Calculations on Ni$_{2}$PtGeSi$_{2}$ [Pmm2] with DFT (PBE) yield a cell volume (12 atoms) of 161.8 Å³ and a volume per atom of 13.48 Å³. Calculations on Ga$_{3}$Ba$_{4}$Si$_{5}$ [P3m1] with MS-B86bl yield a volume of the unit cell (Z = 1) of 319.6 Å³ and a volume per atom of 26.63 Å³. Calculations on Al2Ge2O7 [C2/m] with DFT (r2SCAN) yield a unit cell volume of 234.8 Å³ and a number of atoms in the cell of 22. With MACE-MPA-0 (machine-learned potential), we obtain for LiInO [P4/mmm] a volume of the conventional unit cell of 40.77 Å³, a number of atoms in the cell of 3 and a volume per atom of 13.59 Å³. Calculations on ordered Zn$_{0.5}$Hg$_{0.5}$S [P-4m2] with PET-OMAD-S (machine-learned potential) yield a cell volume of 88.17 Å³ and a number of atoms in the cell of 4. Calculations on Ru2P [Fm-3m] with DFT (PBEsol) yield a unit cell volume of 165.2 Å³ and a number of atoms in the cell of 12. With DFT (r2SCAN), we obtain for Ru$_{4}$Sr$_{4}$O$_{11}$ [Pm] a unit cell volume (Z = 1) of 243.0 Å³. Calculations on HgGeMoBr$_{6}$ [P-1] with r²SCAN+rVV10 yield a cell volume (54 atoms) of 1739 Å³. Calculations on Bi$_{2}$Mn$_{2}$Ba [I4/mmm] with DFT (PBEsol) (remark: not the ground state) yield a cell volume of 272.3 Å³ and a number of formula units Z of 2. Calculations on Al$_{3}$Cu$_{2}$Sr$_{4}$ [C2/m] with DFT (r2SCAN) yield a conventional cell volume of 508.3 Å³ and a number of atoms in the cell of 18. Calculations on Al$_{2}$CoMn [P4/mmm] with DFT (r2SCAN) yield a unit cell volume of 49.48 Å³, a number of formula units Z of 1 and a volume per atom of 12.37 Å³. Calculations on Ta$_{2}$HfGe$_{6}$ [C222] with DFT (r2SCAN) yield a cell volume of 295.9 Å³ and a number of formula units Z of 2.